DFT results

HfPt9Al2 (P4/mmm) was studied in r2SCAN, where its mean imaginary part of the interband dielectric function from 800 to 2500 nm equals 26.
Y$_{2}$MnInC (P4/mmm) was studied in r2SCAN, where its mean imaginary part of the interband dielectric function from 800 to 2500 nm equals 18.
Within r2SCAN, Y$_{2}$Pt$_{9}$Bi (P4/mmm) is found to have a mean imaginary part of the interband dielectric function from 800 to 2500 nm of 35.
SrAu2ZnGe (Imm2) was studied in r2SCAN, where its mean imaginary part of the interband dielectric function from 800 to 2500 nm equals 19.
Within r2SCAN, Lu$_{5}$Ir$_{2}$ (C2/c) is found to have a mean imaginary part of the interband dielectric function from 800 to 2500 nm of 37.
Ag12GaAl3 (P4/mmm) was studied in r2SCAN, where its mean imaginary part of the interband dielectric function from 800 to 2500 nm equals 18.
Na$_{2}$Cu$_{2}$Se$_{3}$ (C2/m) was studied in r2SCAN, where its mean imaginary part of the interband dielectric function from 800 to 2500 nm equals 6.6.
ordered Sr$_{0.5}$Ca$_{0.5}$Pt (P-6m2) was studied in r2SCAN, where its mean imaginary part of the interband dielectric function from 800 to 2500 nm equals 8.0.